Simulation summary

Formula  Symmetry  System  Method  Remark  Result
Ba2Ru2Ga5  P4/mmm  -  r2SCAN meta-GGA  -  imaginary part of the interband dielectric function at 3 eV 11; imaginary part of the interband dielectric function at 5 eV 8.5
Ba2CeThN4  P2/m  -  r2SCAN meta-GGA  -  volume per atom 19.3 Å³ per atom
HfNb2N3  P-6m2  -  HSE12s  -  theoretical VBM–CBM gap 0.00 eV
CsRbPdS2  Imm2  (100) surface plane, 11.0 Å thick  mTASK  -  surface EA 1.01 eV
BiZnO2F  P4mm  -  r²SCAN + spin-orbit coupling  -  ratio of a-axis electrical conductivity to relaxation time at 900 K without doping 0.0026 ×10¹⁸ per Ω m s; σ_c/τ (undoped, 900 K) 0.0013 ×10¹⁸ per Ω m s
KCuP3O9  P1  -  HSE06 hybrid DFT  -  maximum magnitude of the atomic-sphere moment μ(Cu) 0.82 μ_B
orthorhombic Bi2S3(100)/orthorhombic P(010) interface  -  -  r²SCAN+rVV10 with HSE06 band edges  -  VBM of Bi2S3 relative to P -1.50 eV; CBM of Bi2S3 relative to P -0.266 eV
YMgGa4  Immm  -  r2SCAN meta-GGA  -  shear modulus G 50.5 GPa; Young's modulus (Y) 122 GPa; Poisson's coefficient ν 0.21; D_calc 5.68 g/cc; bulk modulus under hydrostatic loading 70.3 GPa; universal elastic anisotropy index 0.15
Y12MgCu6  Im-3  -  r2SCAN meta-GGA  -  smallest copper–copper separation d_min 2.42 Å; nearest-neighbour Y–Cu distance 2.74 Å; nearest-neighbour Y–Mg distance 3.51 Å
diamond cubic Si  Fd-3m  substitutional As adjacent to a Cl interstitial defect  HSE06 hybrid DFT  -  binding energy of the complex (Fermi level at the valence band maximum, positive means attraction) -0.33 eV; binding energy of the complex (Fermi level in the middle of the gap, positive means attraction) -0.11 eV; binding energy of the complex (Fermi level at the conduction band minimum, positive means attraction) 0.96 eV; binding energy of the complex (neutral defects, positive means attraction) 0.96 eV
CrN  P63/mmc  -  r²SCAN shifted to the HSE06 gap  -  theoretical onset energy in excess of the band gap E_g 0.06 eV; direct absorption onset at α = 10 μm⁻¹ 2.57 eV; optical absorption coefficient for vertical transitions at a wavelength of 589 nm 0.00 per μm; ideal solar cell efficiency for a 0.5 μm thick absorber with direct absorption only 12.1 %
Ti3Rh on amorphous ZrO2  -  -  r2SCAN meta-GGA  a learned potential made the glass  vacuum work function of the separated metal slab 3.612 eV; unrelaxed work of separation 4.161 J/m^2
BeZnS2  I-42d  -  GGA-PBEsol  -  lowest Γ-point phonon frequency excluding acoustic modes (imaginary reported as negative) 112.3 cm-1; direction-averaged optical dielectric constant 5.784; κ_l,avg (300 K) 21.09 W/m-K; κ_L (⊥ c, 300 K) 21.35 W/m-K; c-axis component of the lattice thermal conductivity tensor at 300 K 20.56 W/m-K; lattice thermal conductivity (κ_xx + κ_yy + κ_zz)/3 at 300 K with one isotope per element 22.41 W/m-K
WSnSeS3  -  freestanding sheet  GGA-PBEsol  -  formation enthalpy -0.32 eV per atom
chalcopyrite-type ZnGeP2  -  Al replacing Ge  r²SCAN with HSE06 band edges  -  (0/-) CTL above the VBM 0.03 eV; (0/-) CTL below the CBM 1.86 eV
ordered NbTaGe0.5Si0.5  P4mm  -  GGA-PBEsol  -  volume per atom 16.6 Å³ per atom